When BeZn4SSe4 (#160) is calculated with DFT-PBEsol, the cell volume per atom is 21 Å³ per atom.
We ran DFT-PBEsol on Ba2MgSe2Cl2 (#139) (using the Ba2MgS2Cl2 cell parameters) (remark: without LO-TO splitting) and found that its highest optical phonon frequency at Γ is 404 1/cm.
When C19H15N3O (#2) is calculated with r2SCAN+rVV10, the average net Bader charge per C atom is 0.21 e, the average net Bader charge per H atom is 0.05 e, the average net Bader charge per O atom is -1.16 e and the average net Bader charge per N atom is -1.23 e.
When H in an interstitial position (H(i)) in SbSiTe3 (#148) (under the most favorable growth conditions for the defect) is calculated with r2SCAN+rVV10 with HSE06 band edges (remark: further charges may be stable), the formation energy ΔEf with the Fermi level at the center of the bandgap is 1.24 eV.
We ran DFT-PBEsol on a neutral missing Ge atom (VGe) (site 2 of 2) in ordered Sn0.5Ge0.2Si0.3 (#44) (30-atom simulation cell) and found that its density of states within about 0.4 eV of the Fermi energy is 0.271 states/eV per atom.
We ran HSE06 + spin-orbit coupling on LuHCl (R-3m) and found that its intrinsic σ/τ at 300 K is 53 ×10¹⁸ per Ω m s, its intrinsic σ/τ at 600 K is 54 ×10¹⁸ per Ω m s and its intrinsic σ/τ at 900 K is 56 ×10¹⁸ per Ω m s.
We ran DFT-r2SCAN on YMg5Au2 (#71) and found that its main component Vzz of the EFG tensor at Y is 8.89 ×10²¹ V/m² and its (Vxx − Vyy)/Vzz at the Y site is 0.03.
We ran PET-OMat-S (machine-learned potential) on NaLi2AcP2 (#164) (remark: without LO-TO splitting) and found that its highest optical phonon frequency at Γ is 363 1/cm.